1. Sc2Mo3O12 (space group Pbcn): DFT (r2SCAN) vibrational entropy (50 K) 42 J/(mol K), vibrational entropy (100 K) 117 J/(mol K), vibrational entropy (200 K) 262 J/(mol K), vibrational entropy (298 K) 377 J/(mol K), vibrational entropy (600 K) 622 J/(mol K), vibrational entropy (1000 K) 826 J/(mol K)
2. HgIn (space group #166): DFT (r2SCAN) vibrational entropy (50 K) 38.2 J/(mol K), vibrational entropy (100 K) 68.0 J/(mol K), vibrational entropy (200 K) 101.2 J/(mol K), vibrational entropy (298 K) 121.0 J/(mol K), vibrational entropy (600 K) 155.6 J/(mol K), vibrational entropy (1000 K) 181.2 J/(mol K)
3. Bi$_{2}$CuIrO$_{8}$ (space group #65): DFT (r2SCAN) vibrational entropy (50 K) 24 J/(mol K), vibrational entropy (100 K) 78 J/(mol K), vibrational entropy (200 K) 185 J/(mol K), vibrational entropy (298 K) 272 J/(mol K), vibrational entropy (600 K) 458 J/(mol K), vibrational entropy (1000 K) 606 J/(mol K)
4. PtCrSnO6 (space group P42nm): DFT (r2SCAN) vibrational entropy (50 K) 6.3 J/(mol K), vibrational entropy (100 K) 28.8 J/(mol K), vibrational entropy (200 K) 89.1 J/(mol K), vibrational entropy (298 K) 146.7 J/(mol K), vibrational entropy (600 K) 276.3 J/(mol K), vibrational entropy (1000 K) 385.2 J/(mol K)